NbSi<sub>7</sub>O<sub>16</sub> (No. 1) by r2SCAN meta-GGA => unit cell volume 381.4 Å³, number of formula units Z 1